Calculated properties

r2SCAN meta-GGA gives Rb4ZrO4 (P-1) a Zr–O nearest-neighbor distance of 1.98 Å and a Rb–O nearest-neighbor distance of 2.78 Å. r²SCAN+rVV10 predicts that Lu(OH)2Br (P21/m) has an O–H nearest-neighbor distance of 0.97 Å, a Lu–O nearest-neighbor distance of 2.27 Å and a H–Br nearest-neighbor distance of 2.62 Å. r²SCAN+rVV10 predicts that BaGeSe2 (C2/c) has a Ge–Se nearest-neighbor distance of 2.53 Å and a Ba–Se nearest-neighbor distance of 3.23 Å. r²SCAN+U+rVV10 gives Rb3NaCo2Br8 (P-3m1) a Co–Br nearest-neighbor distance of 2.36 Å, a Na–Br nearest-neighbor distance of 2.84 Å and a Rb–Br nearest-neighbor distance of 3.25 Å. r2SCAN meta-GGA gives TiCoPt (Cmcm) a Ti–Co nearest-neighbor distance of 2.48 Å and a Co–Pt nearest-neighbor distance of 2.64 Å. r2SCAN meta-GGA gives Ti4AuInN2 (P-6m2) a Ti–N nearest-neighbor distance of 2.08 Å, a Ti–Au nearest-neighbor distance of 2.84 Å and a Ti–In nearest-neighbor distance of 2.97 Å. r2SCAN meta-GGA predicts that Ba3Ho2OsO9 (P-3m1) has an Os–O nearest-neighbor distance of 1.92 Å, a Ho–O nearest-neighbor distance of 2.14 Å and a Ba–O nearest-neighbor distance of 2.89 Å. r²SCAN+U gives Mn3Sn2V(PO4)6 (R3) a P–O nearest-neighbor distance of 1.50 Å, a Mn–O nearest-neighbor distance of 1.82 Å, a V–O nearest-neighbor distance of 1.83 Å and a Sn–O nearest-neighbor distance of 2.08 Å. r2SCAN meta-GGA gives LaLuNi2Al4 (Amm2) a Ni–Al nearest-neighbor distance of 2.43 Å, a Lu–Ni nearest-neighbor distance of 2.84 Å and a La–Ni nearest-neighbor distance of 2.89 Å. r2SCAN meta-GGA predicts that V3WRu2 (P4/mmm) has a V–Ru nearest-neighbor distance of 2.60 Å and a V–W nearest-neighbor distance of 2.61 Å. r²SCAN+U predicts that Mn2P5O16 (P2/c) has a P–O nearest-neighbor distance of 1.49 Å and a Mn–O nearest-neighbor distance of 1.87 Å. r²SCAN+rVV10 gives Fr2HgPoS (P21/m) a Hg–S nearest-neighbor distance of 2.42 Å, a Hg–Po nearest-neighbor distance of 2.91 Å and a Fr–S nearest-neighbor distance of 3.40 Å. r2SCAN meta-GGA predicts that LaY2Pt9 (R-3m) has a dNN(Pt–Pt) of 2.66 Å, an Y–Pt nearest-neighbor distance of 3.07 Å and a La–Pt nearest-neighbor distance of 3.12 Å. r²SCAN+U+rVV10 predicts that CsMnI2Br (I4cm) has a Mn–Br nearest-neighbor distance of 2.51 Å, a Mn–I nearest-neighbor distance of 2.87 Å and a Cs–I nearest-neighbor distance of 3.82 Å. r2SCAN meta-GGA gives FrRbHgF4 (I4mm) a Hg–F nearest-neighbor distance of 2.23 Å, a Fr–F nearest-neighbor distance of 2.87 Å and a Rb–F nearest-neighbor distance of 2.90 Å. r²SCAN+rVV10 predicts that C17H15N3O4S (P-1) has a C–H nearest-neighbor distance of 1.08 Å, an O–N nearest-neighbor distance of 1.23 Å, a C–N nearest-neighbor distance of 1.31 Å, a dNN(C–C) of 1.34 Å and an O–S nearest-neighbor distance of 1.43 Å.